At the PBE+U level, monoclinic Mn3LiNaO6 (space group C2, #5) (remark: another spin order may be lower) shows a total magnetic moment of 5.00 μB/formula unit. According to r2SCAN+U, orthorhombic CrBa2F6 (space group Cmce, #64) has a total magnetic moment of 4.00 μB/formula unit. At the MS2 level, tetragonal Au3Co3Ru2 (space group P4mm, #99) (remark: another spin order may be lower) shows a total magnetic moment of 8.53 μB/formula unit. According to DFT (LDA), Sc3Ti3FeBiSb (space group P-6) has a total magnetic moment of 0.01 μB/formula unit. According to r2SCAN+U, hexagonal Rh3FeNa2O7 (space group P6_3/mmc, #194) (remark: the magnetic order is undecided) has a total magnetic moment of 0.00 μB/formula unit. At the DFT-r2SCAN level, rhombohedral W2MgCN2 (space group R-3m, #166) shows a total magnetic moment of 0.00 μB/formula unit. According to r2SCAN+rVV10, orthorhombic MoTa2N5 (space group Cmcm, #63) (remark: the magnetic order is undecided) has a total magnetic moment of 0.00 μB/formula unit. According to DFT-r2SCAN, monoclinic ReAlBi2O8 (space group Pm, #6) has a total magnetic moment of 0.00 μB/formula unit. At the DFT-HSE06 level, TiTe2O6 (space group C2) shows a total magnetic moment of 0.00 μB/formula unit. At the DFT (LDA) level, tetragonal TiCeGe (space group P4/nmm, #129) shows a total magnetic moment of 0.00 μB/formula unit. At the DFT-r2SCAN level, trigonal In2AgCsTe4 (space group P3_121, #152) shows a total magnetic moment of 0.00 μB/formula unit. At the DFT-PBE level, hexagonal AgGdGe (space group P-62m, #189) (remark: in its own antiferromagnetic order) shows a total magnetic moment of 0.00 μB/formula unit. At the DFT-PBEsol level, tetragonal Al3CoRhIr (space group P4mm, #99) shows a total magnetic moment of 0.24 μB/formula unit. At the DFT-r2SCAN level, Sr3Rh4Ga4 (space group I-43m) shows a total magnetic moment of 0.00 μB/formula unit. At the DFT-r2SCAN level, orthorhombic NiPd3Fe3Mn (space group Pmm2, #25) (remark: another spin order may be lower) shows a total magnetic moment of 14.92 μB/formula unit. At the DFT-PBEsol level, Nb4V3 (space group P6/mmm) shows a total magnetic moment of 0.00 μB/formula unit. According to r2SCAN+U, orthorhombic MoVCrO6 (space group Cmmm, #65) has a total magnetic moment of 5.00 μB/formula unit. According to DFT-r2SCAN, tetragonal barium tetrafluoridobromate(III) (space group I-4, #82) has a total magnetic moment of 0.00 μB/formula unit. According to DFT-r2SCAN, orthorhombic V3AgKO7 (space group Fmmm, #69) (remark: another spin order may be lower) has a total magnetic moment of 3.0 μB/formula unit. At the rVV10 level, monoclinic Fe2CaI6 (space group C2/m, #12) (remark: another spin order may be lower) shows a total magnetic moment of 8.00 μB/formula unit. At the r2SCAN+rVV10 level, K2AgFeI6 (space group P21/c) shows a total magnetic moment of 0.00 μB/formula unit. At the DFT (LDA) level, PtCoAl2 (space group P4/mmm) shows a total magnetic moment of 0.60 μB/formula unit. According to r2SCAN+rVV10, monoclinic zinc pyroarsenate (space group C2/c, #15) has a total magnetic moment of 0.00 μB/formula unit. At the r2SCAN+U level, triclinic V2Gd2O7 (space group P-1, #2) shows a total magnetic moment of 9.00 μB/formula unit.